Formula & Space group & Functional & Highest polar LO phonon frequency [1/cm] \\
\hline
Hg2GeSe4 & I-4 & r²SCAN and r²SCAN+rVV10 & 290 \\